* Pt5SSe4Te5 in P3m1, +1% biaxial strain in the (0001) plane: r2SCAN+D3(BJ) strain along the (0001) plane normal -1.435 %
* Rh$_5$PtGa$_4$ in P4/mmm, tetragonal: r2SCAN meta-GGA Drude plasma frequency 4.00 eV, root mean square (RMS) electron velocity on the Fermi surface 3.78 ×10⁵ m/s, ρλ 13.8 ×10⁻¹⁶ Ω m², plasma frequency along the direction where it is lowest 2.49 eV, largest intraband plasma frequency 4.57 eV, ρλ product along the best axis 10.5 ×10⁻¹⁶ Ω m²